Formula & Space group & Functional & Maximum spin moment within an atomic sphere [Bohr magnetons] \\
\hline
NpOI & P4/nmm & r²SCAN+rVV10 & 3.34 \\